Calculated properties

NiRb2Cl5 in I4mm
functional: r2SCAN+U+rVV10
unit cell volume (16 atoms): 453.8 Å³
volume per atom: 28.36 Å³

Cu2BiScSe4 in Pmm2
functional: PBEsol
volume of the conventional unit cell (Z = 1): 202.4 Å³
volume per atom: 25.29 Å³

Ni8PdAuSn2 in P-1
functional: r²SCAN
unit cell volume: 154.7 Å³
number of atoms in the cell: 12

AlCd2PN4 in Pmn21
functional: mBEEF
volume of the conventional unit cell: 193.4 Å³
number of atoms in the cell: 16

BaN in C2/m
functional: r²SCAN
cell volume: 246.5 Å³
number of formula units Z: 4
volume per atom: 30.81 Å³

BSe in Fmm2
functional: PBEsol+D3(BJ)
unit cell volume (16 atoms): 251.4 Å³

Al3CuRuCo in I4/mmm
functional: PET-OMat-S (machine-learned potential)
conventional cell volume: 307.9 Å³
number of formula units Z: 4

Sn2La2Te in I4/mmm
functional: r²SCAN
unit cell volume (Z = 4): 635.8 Å³